compound, space group, theory, reflectivity for light of wavelength 450 nm [%], reflectivity for light of wavelength 550 nm [%], reflectivity for light of wavelength 633 nm [%], reflectivity for light of wavelength 650 nm [%]
HfTi2S, Cmcm, r²SCAN, 48, 51, 52, 53
Mg₂Pd₅, "C2/c, No. 15", r²SCAN, 56, 60, 62, 62